Calculated properties

We ran r²SCAN+rVV10 shifted to the HSE06 gap on triclinic DyPSe4 (P-1, #2) (remark: 4f levels left out) and found that its theoretical onset above band gap is 0.44 eV, its onset of direct absorption at 10 per μm is 3.12 eV, its direct absorption at 589 nm is 0.60 per μm and its efficiency of an ideal solar cell 0.5 μm thick by direct absorption is 14.9 %.
When orthorhombic MgSr2AsP (Cmc21, #36) is calculated with r²SCAN+rVV10 shifted to the HSE06 gap, the theoretical onset above band gap is 0.18 eV, the onset of direct absorption at 10 per μm is 2.76 eV, the direct absorption at 589 nm is 1.3 per μm and the efficiency of an ideal solar cell 0.5 μm thick by direct absorption is 19.4 %.
When orthorhombic MnZn4Se4S (Imm2, #44) is calculated with r²SCAN shifted to the HSE06 gap, the theoretical onset above band gap is 0.09 eV, the onset of direct absorption at 10 per μm is 3.80 eV, the direct absorption at 589 nm is 0.00 per μm and the efficiency of an ideal solar cell 0.5 μm thick by direct absorption is 7.6 %.
We ran r²SCAN+rVV10 shifted to the HSE06 gap on Ag2PbAuCl6 (P-1) and found that its theoretical onset above band gap is 0.04 eV, its onset of direct absorption at 10 per μm is 1.58 eV, its direct absorption at 589 nm is 2.5 per μm and its efficiency of an ideal solar cell 0.5 μm thick by direct absorption is 29.4 %.
We ran r²SCAN+rVV10 shifted to the HSE06 gap on monoclinic HoRb3Sb2Te6 (C2/m, #12) (remark: 4f levels left out) and found that its theoretical onset above band gap is 0.19 eV, its onset of direct absorption at 10 per μm is 2.10 eV and its efficiency of an ideal solar cell 0.5 μm thick by direct absorption is 19.5 %.
When tetragonal BiAg2LaO2S2 (P4mm, #99) is calculated with r²SCAN shifted to the HSE06 gap, the theoretical onset above band gap is 0.12 eV, the onset of direct absorption at 10 per μm is 2.94 eV, the direct absorption at 589 nm is 3.9 per μm and the efficiency of an ideal solar cell 0.5 μm thick by direct absorption is 26.1 %.
When monoclinic BiCa3P (P21/m, #11) is calculated with r²SCAN+rVV10 shifted to the HSE06 gap, the theoretical onset above band gap is 0.46 eV, the onset of direct absorption at 10 per μm is 1.97 eV, the direct absorption at 589 nm is 15 per μm and the efficiency of an ideal solar cell 0.5 μm thick by direct absorption is 19.2 %.
When rhombohedral manganese bismuth telluride (R-3m, #166) is calculated with r²SCAN+rVV10 shifted to the HSE06 gap, the theoretical onset above band gap is 0.23 eV, the onset of direct absorption at 10 per μm is 1.51 eV, the direct absorption at 589 nm is 50 per μm and the efficiency of an ideal solar cell 0.5 μm thick by direct absorption is 27.2 %.
When AuTc(PO4)2 (P-1) is calculated with r²SCAN shifted to the HSE06 gap, the theoretical onset above band gap is 0.18 eV, the onset of direct absorption at 10 per μm is 2.20 eV, the direct absorption at 589 nm is 0.00 per μm and the efficiency of an ideal solar cell 0.5 μm thick by direct absorption is 17.9 %.
When MnIn2TiO6 (R3) is calculated with r²SCAN+U shifted to the HSE06 gap, the theoretical onset above band gap is 0.44 eV, the onset of direct absorption at 10 per μm is 3.41 eV, the direct absorption at 589 nm is 0.00 per μm and the efficiency of an ideal solar cell 0.5 μm thick by direct absorption is 4.0 %.
When trigonal ordered Cs1.5K0.5NaAs (P3m1, #156) is calculated with r²SCAN+rVV10 shifted to the HSE06 gap, the theoretical onset above band gap is 0.30 eV, the onset of direct absorption at 10 per μm is 1.86 eV, the direct absorption at 589 nm is 29 per μm and the efficiency of an ideal solar cell 0.5 μm thick by direct absorption is 22.0 %.
We ran r²SCAN+rVV10 shifted to the HSE06 gap on monoclinic AgCsPSe3 (P21/c, #14) and found that its theoretical onset above band gap is 0.37 eV, its onset of direct absorption at 10 per μm is 3.29 eV, its direct absorption at 589 nm is 0.00 per μm and its efficiency of an ideal solar cell 0.5 μm thick by direct absorption is 6.4 %.
We ran r²SCAN shifted to the HSE06 gap on monoclinic TaLaN3 (P21/c, #14) and found that its theoretical onset above band gap is 0.39 eV, its onset of direct absorption at 10 per μm is 2.39 eV, its direct absorption at 589 nm is 4.1 per μm and its efficiency of an ideal solar cell 0.5 μm thick by direct absorption is 20.0 %.
When Rb2PbS2 (P21/c) is calculated with r²SCAN+rVV10 shifted to the HSE06 gap, the theoretical onset above band gap is 0.48 eV, the onset of direct absorption at 10 per μm is 3.15 eV, the direct absorption at 589 nm is 0.00 per μm and the efficiency of an ideal solar cell 0.5 μm thick by direct absorption is 8.4 %.
When Cs2U3S8 (C2/m) is calculated with r²SCAN+rVV10 shifted to the HSE06 gap, the theoretical onset above band gap is 0.00 eV, the onset of direct absorption at 10 per μm is 0.53 eV, the direct absorption at 589 nm is 1.6 per μm and the efficiency of an ideal solar cell 0.5 μm thick by direct absorption is 11.1 %.
We ran r²SCAN+rVV10 shifted to the HSE06 gap on orthorhombic BeK2Po2 (Ibam, #72) and found that its theoretical onset above band gap is 0.06 eV, its onset of direct absorption at 10 per μm is 3.23 eV, its direct absorption at 589 nm is 0.00 per μm and its efficiency of an ideal solar cell 0.5 μm thick by direct absorption is 11.8 %.
When GdHS (P-6m2) is calculated with r²SCAN shifted to the HSE06 gap, the theoretical onset above band gap is 0.70 eV, the onset of direct absorption at 10 per μm is 3.66 eV, the direct absorption at 589 nm is 0.00 per μm and the efficiency of an ideal solar cell 0.5 μm thick by direct absorption is 2.1 %.
When tetragonal AmFrCl3 (I4/mcm, #140) is calculated with r²SCAN+rVV10 shifted to the HSE06 gap, the theoretical onset above band gap is 0.43 eV, the onset of direct absorption at 10 per μm is 2.73 eV, the direct absorption at 589 nm is 0.35 per μm and the efficiency of an ideal solar cell 0.5 μm thick by direct absorption is 15.1 %.
We ran r²SCAN+rVV10 shifted to the HSE06 gap on rhombohedral Ba2PI (R-3m, #166) and found that its theoretical onset above band gap is 0.02 eV, its onset of direct absorption at 10 per μm is 2.56 eV, its direct absorption at 589 nm is 4.7 per μm and its efficiency of an ideal solar cell 0.5 μm thick by direct absorption is 23.9 %.
When tetragonal MnRbSb (P4/nmm, #129) is calculated with r²SCAN+rVV10 shifted to the HSE06 gap, the theoretical onset above band gap is 0.04 eV, the onset of direct absorption at 10 per μm is 2.26 eV, the direct absorption at 589 nm is 4.9 per μm and the efficiency of an ideal solar cell 0.5 μm thick by direct absorption is 26.2 %.
We ran r²SCAN+rVV10 shifted to the HSE06 gap on monoclinic C14H10BrN3 (Cc, #9) and found that its theoretical onset above band gap is 0.01 eV, its onset of direct absorption at 10 per μm is 2.57 eV, its direct absorption at 589 nm is 0.00 per μm and its efficiency of an ideal solar cell 0.5 μm thick by direct absorption is 9.8 %.
When triclinic Mo2Ba5N7 (P-1, #2) is calculated with r²SCAN shifted to the HSE06 gap, the theoretical onset above band gap is 0.13 eV, the onset of direct absorption at 10 per μm is 3.25 eV, the direct absorption at 589 nm is 1.8 per μm and the efficiency of an ideal solar cell 0.5 μm thick by direct absorption is 23.3 %.
When monoclinic Fr4CmO4 (C2/m, #12) is calculated with r²SCAN+rVV10 shifted to the HSE06 gap, the theoretical onset above band gap is 0.11 eV, the onset of direct absorption at 10 per μm is 2.90 eV, the direct absorption at 589 nm is 0.27 per μm and the efficiency of an ideal solar cell 0.5 μm thick by direct absorption is 14.5 %.
We ran r²SCAN+rVV10 shifted to the HSE06 gap on rhombohedral UAcPb2S6 (R3, #146) and found that its theoretical onset above band gap is 0.05 eV, its onset of direct absorption at 10 per μm is 2.59 eV, its direct absorption at 589 nm is 0.00 per μm and its efficiency of an ideal solar cell 0.5 μm thick by direct absorption is 15.1 %.
When monoclinic CeLiBr5 (C2/c, #15) is calculated with r²SCAN+rVV10 shifted to the HSE06 gap, the theoretical onset above band gap is 0.04 eV, the onset of direct absorption at 10 per μm is 2.51 eV, the direct absorption at 589 nm is 0.00 per μm and the efficiency of an ideal solar cell 0.5 μm thick by direct absorption is 16.1 %.
When monoclinic Eu3B2O6 (C2/c, #15) is calculated with r²SCAN shifted to the HSE06 gap, the theoretical onset above band gap is 0.35 eV, the onset of direct absorption at 10 per μm is 2.95 eV, the direct absorption at 589 nm is 0.00 per μm and the efficiency of an ideal solar cell 0.5 μm thick by direct absorption is 9.1 %.
We ran r²SCAN shifted to the HSE06 gap on ThMo6S8 (R-3) and found that its theoretical onset above band gap is 0.19 eV, its onset of direct absorption at 10 per μm is 1.69 eV, its direct absorption at 589 nm is 22 per μm and its efficiency of an ideal solar cell 0.5 μm thick by direct absorption is 26.2 %.
When AgNi(SO4)2 (C2/m) is calculated with r²SCAN+U shifted to the HSE06 gap, the theoretical onset above band gap is 0.19 eV, the onset of direct absorption at 10 per μm is 1.82 eV, the direct absorption at 589 nm is 19 per μm and the efficiency of an ideal solar cell 0.5 μm thick by direct absorption is 26.8 %.
When C11H17N5S2 (P-1) is calculated with r²SCAN+rVV10 shifted to the HSE06 gap, the theoretical onset above band gap is 0.04 eV, the onset of direct absorption at 10 per μm is 3.19 eV, the direct absorption at 589 nm is 0.00 per μm and the efficiency of an ideal solar cell 0.5 μm thick by direct absorption is 3.0 %.
When Sr2CaIrO6 (I4/m) is calculated with r²SCAN shifted to the HSE06 gap, the theoretical onset above band gap is 0.35 eV, the onset of direct absorption at 10 per μm is 2.43 eV, the direct absorption at 589 nm is 1.4 per μm and the efficiency of an ideal solar cell 0.5 μm thick by direct absorption is 16.4 %.
When Na3Cr4F12 (R-3) is calculated with r²SCAN+U shifted to the HSE06 gap, the theoretical onset above band gap is 0.00 eV, the onset of direct absorption at 10 per μm is 2.65 eV, the direct absorption at 589 nm is 0.00 per μm and the efficiency of an ideal solar cell 0.5 μm thick by direct absorption is 10.0 %.
When orthorhombic AgLuSe2 (P212121, #19) is calculated with r²SCAN shifted to the HSE06 gap, the theoretical onset above band gap is 0.63 eV, the onset of direct absorption at 10 per μm is 3.13 eV, the direct absorption at 589 nm is 0.015 per μm and the efficiency of an ideal solar cell 0.5 μm thick by direct absorption is 8.7 %.